First-principles data

- AlV2Te4 (space group Fd-3m): r2SCAN+rVV10 asymmetry parameter of the electric field gradient at Te 0.00
- Ca2MgAl (space group P4/mmm): DFT-r2SCAN asymmetry parameter of the electric field gradient at Al 0.00, abs(CQ) for Al 2.80 MHz, highest ν_NQR(Al) 0.841 MHz